Calculated properties

When chalcopyrite CdSb2Si is calculated with r2SCAN+rVV10 and r2SCAN (remark: signs depend on the cell's orientation), the piezoelectric strain coefficient d14 is 3.0 pC/N and the piezoelectric strain coefficient d36 is -3.9 pC/N.
We ran r²SCAN on Ni2HfSi (space group P63/mmc) (remark: metallic, and in good metals electrons carry most of the heat) and found that its bulk-to-shear modulus ratio is 1.90, its compressional wave velocity is 5.79 km s⁻¹, its shear sound velocity is 3.22 km s⁻¹, its average speed of sound is 3.59 km s⁻¹, its Debye temperature θ_D is 449 K and its minimal lattice thermal conductivity (k_min) is 1.2 W m⁻¹ K⁻¹.